DFT results

formula, symmetry, system, method, theoretical smallest direct gap [eV]
NaSrAs, F-43m, on the lattice of NaSrP, optB88-vdW, 1.826
PbBiO₂F, "P2₁/m, monoclinic", -1.5% uniaxial strain parallel to [001], DD-r2SCANH, 4.215